First-principles data

vanadia (V₂O₅) (space group C2/m, monoclinic) by r2SCAN+D4 -> unit cell volume 367.1 Å³, number of atoms in the cell 28
Tc2H (space group P-31m) by r2SCAN -> unit cell volume 90.81 Å³, number of formula units Z 3
lanthanum aluminum telluride La₂Al₂Te (space group R3̄m, rhombohedral) by rSCAN -> unit cell volume (hexagonal axes, 15 atoms) 435.7 Å³
titanium orthosilicate (TiSiO₄) (space group R3̄m, rhombohedral) by PBE -> conventional cell volume (hexagonal axes, Z = 6) 752.6 Å³
Ti₂Ta₂Mo₃ intermetallic (space group C2/m, monoclinic) by r2SCAN -> unit cell volume 230.6 Å³, number of formula units Z 2
Hg₂AsI₂ (space group P1̄, triclinic) by r2SCAN+D3(BJ) -> unit-cell volume 338.3 Å³, number of formula units Z 2
francium lithium zinc selenide FrLiZnSe₂ (space group I4̄m2, tetragonal) by PBEsol -> volume of the unit cell 256.2 Å³, number of formula units Z 2
Zr2Ta2W3O2 (space group I4/mmm) by r2SCAN+rVV10 -> unit-cell volume 263.3 Å³, number of atoms in the cell 18, volume per atom 14.63 Å³
MgTaRuIr intermetallic (space group F4̄3m, cubic) by MACE-MPA-0 (machine-learned potential) -> cell volume V (Z = 4) 247.0 Å³, volume per atom 15.44 Å³
Ti2TaCo3 (space group P4/mmm) by LDA -> cell volume V (6 atoms) 75.22 Å³
Sc₂SiGeTe₆ (space group R3, rhombohedral) by LDA -> unit-cell volume (hexagonal axes) 870.1 Å³, number of formula units Z 3
ordered Sn₀.₅Ge₀.₅ (space group P6₃/mmc, hexagonal) by PBEsol (remark: doubtful: it relaxed to a cell whose proportions differ from the given one's by over 8%) -> cell volume V 94.39 Å³, number of atoms in the cell 4